1. BaSn(PO4)2 (P-3, #147): r2SCAN shifted to the HSE06 gap refractive index at 589 nm (across c) 1.68, refractive index at 589 nm (along c) 1.71
2. C9H10ClN3O (P-1, #2): r2SCAN+rVV10 shifted to the HSE06 gap refractive index at 589 nm (at 32° from b) 1.63, refractive index at 589 nm (at 36° from a) 1.78, refractive index at 589 nm (at 55° from a) 1.90
3. α-cobalt pyrophosphate: r2SCAN+U shifted to the HSE06 gap refractive index at 589 nm (nearly perpendicular to the ab plane) 1.70, refractive index at 589 nm (at 5° from a) 1.73, refractive index at 589 nm (along b) 1.76
4. FrAsH (C2/m, #12): r2SCAN+rVV10 shifted to the HSE06 gap refractive index at 589 nm (at 38° from c) 2.23, refractive index at 589 nm (along b) 2.37, refractive index at 589 nm (at 33° from a) 2.63
5. vanadinite (Pb5V3O12Cl): r2SCAN shifted to the HSE06 gap refractive index at 589 nm (across c) 2.29, refractive index at 589 nm (along c) 2.27; vs experiment: refractive index = 2.35 (vanadinite, at 589 nm, in the basal plane), refractive index = 2.299 (vanadinite, at 589 nm, along c)
6. BaReN3 (C2/c): r2SCAN shifted to the HSE06 gap refractive index at 589 nm (at 22° from a) 2.54, refractive index at 589 nm (along b) 2.57, refractive index at 589 nm (at 34° from c) 2.75
7. C6H16Ag2Cl4N2 (P21/c, #14): r2SCAN+rVV10 shifted to the HSE06 gap refractive index at 589 nm (at 10° from a) 1.73, refractive index at 589 nm (along b) 1.76, refractive index at 589 nm (at 19° from c) 1.76
8. C11H16N4O5 (P21, #4): r2SCAN+rVV10 shifted to the HSE06 gap refractive index at 589 nm (along b) 1.62, refractive index at 589 nm (at 25° from a) 1.65, refractive index at 589 nm (at 34° from c) 1.70
9. KMgCoCl5 (C2/c, #15): r2SCAN+U+rVV10 shifted to the HSE06 gap refractive index at 589 nm (at 4° from a) 1.69, refractive index at 589 nm (along b) 1.70, refractive index at 589 nm (nearly perpendicular to the ab plane) 1.71
10. RbCuTe (P-6m2, #187): r2SCAN+rVV10 shifted to the HSE06 gap refractive index at 589 nm (across c) 2.98, refractive index at 589 nm (along c) 2.18
11. AlTi2O5 (Cmcm, #63): r2SCAN+U shifted to the HSE06 gap refractive index at 589 nm (along a) 2.10, refractive index at 589 nm (along b) 2.10, refractive index at 589 nm (along c) 0.17
12. Ca2RuP4 (Pbca, #61): r2SCAN shifted to the HSE06 gap refractive index at 589 nm (along a) 3.56, refractive index at 589 nm (along b) 4.16, refractive index at 589 nm (along c) 3.52